DFT results

[r²SCAN] Al2Pt2La in P4/nmm: states at Fermi level with spin-orbit coupling = 0.68 per eV per atom, cohesive energy with spin-orbit coupling = 5.45 eV/atom
[r²SCAN] Pd5IrTi6 in Immm: states at Fermi level with spin-orbit coupling = 0.75 per eV per atom